DFT results

- Y₃FeGe₃ [C2/m, #12]: r²SCAN atomic volume 21 Å³/atom
- Sc₂TaTi₃Fe₆ [I4mm, #107]: PET-OMat-S (machine-learned potential) atomic volume 14 Å³/atom